* Np₂BrCl₅ (#6): r²SCAN+U net magnetic moment 8.0 μB per formula unit
* Al₁₆Rh₇Sc₆ (#225): r²SCAN+rVV10 net magnetic moment 0.00 μB per formula unit
* ZnGa2Te2Se2 (C2): r²SCAN+rVV10 net magnetic moment 0.00 μB per formula unit
* Ru₅TaSc₄ (#166): r2SCAN net magnetic moment 0.00 μB per formula unit
* NaLiSrRuSi (P4/nmm): r2SCAN net magnetic moment 0.00 μB per formula unit
* Ru₃MnW₂ (#123): mBEEF (remark: not the ground state; doubtful) net magnetic moment 2.18 μB per formula unit
* Mn2Pd5Co (P3m1): r2SCAN (remark: another spin order may be lower) net magnetic moment 11.29 μB per formula unit
* MoCoCl₅ (#85): r²SCAN+rVV10 net magnetic moment 0.00 μB per formula unit
* Sc2GaGe (Amm2): r2SCAN net magnetic moment 0.00 μB per formula unit
* SnMnSr₃O₇ (#107): BEEF-vdW (remark: not the ground state) net magnetic moment 3.0 μB per formula unit
* Ba10V6O25 (P-6): r²SCAN+rVV10 net magnetic moment 0.00 μB per formula unit
* Rb2VCl4 (I4/mmm): r²SCAN+U net magnetic moment 0.00 μB per formula unit
* VNb₃S₈ (#25): PBE+D3(BJ) (remark: another spin order may be lower) net magnetic moment 1.83 μB per formula unit
* cesium fluorosulfate (CsSO₃F) (#14): r²SCAN+rVV10 net magnetic moment 0.00 μB per formula unit
* ZnCu₂GeTeSe₃ (#8): r2SCAN net magnetic moment 0.00 μB per formula unit
* BiAl₂Sb (#3): r²SCAN+rVV10 net magnetic moment 0.00 μB per formula unit
* Li4Ce3AgSe8 (R-3m): r2SCAN net magnetic moment 1.17 μB per formula unit
* IrY₃O₇ (#63): PBEsol (remark: other calculations of this phase find no net moment) net magnetic moment 1.72 μB per formula unit
* Cu₃Pt₂Ni (#47): PBEsol (remark: another spin order may be lower) net magnetic moment 0.98 μB per formula unit
* wurtzite-derived zinc antimony nitride: r²SCAN+rVV10 net magnetic moment 0.00 μB per formula unit
* CsTe₂O₆ (#166): r2SCAN net magnetic moment 0.00 μB per formula unit
* CsMgTaO4 (Pna21): r2SCAN net magnetic moment 0.00 μB per formula unit
* NbZrBaRbO₆ (#131): r2SCAN net magnetic moment 0.00 μB per formula unit
* Na3AgF6 (P21/c): r2SCAN net magnetic moment 2.0 μB per formula unit
* Ga₉Cu₂Y₃ (#71): r2SCAN net magnetic moment 0.00 μB per formula unit
* Ta₂KCsO₆ (#123): r²SCAN+rVV10 net magnetic moment 0.00 μB per formula unit
* YV4Cu3O12 (Im-3): r2SCAN net magnetic moment 2.0 μB per formula unit
* HoPO4 (I41/amd): r2SCAN (remark: 4f moments left out) net magnetic moment 0.00 μB per formula unit
* PuTl₃Rb₃Br₈ (#166): r²SCAN+U net magnetic moment 6.0 μB per formula unit
* Co₂RhIr₃Ru₄ (#5): PBEsol (remark: another spin order may be lower) net magnetic moment 1.02 μB per formula unit
* GaAl2TeBr5 (Pm): HSEsol net magnetic moment 0.00 μB per formula unit
* CoRh₂ (#12): r2SCAN (remark: another spin order may be lower) net magnetic moment 3.31 μB per formula unit